formula & space group & theory & result \\
\hline
TaHfRhMg$_2$O$_8$ & C2 & HSE06 & volume of the conventional unit cell 306.3 Å³; number of atoms in the cell 26; volume per atom 11.78 Å³ \\
C5H4N2O3Se2 & P-1 & r2SCAN+D3(BJ) & unit-cell volume (32 atoms) 372.8 Å³; volume per atom 11.65 Å³ \\